compound; symmetry; method; remark; net moment per formula unit [μB]
tetragonal WFePt2; P4/mmm, no. 123; mBEEF; other calculations of this phase find no net moment; 3.45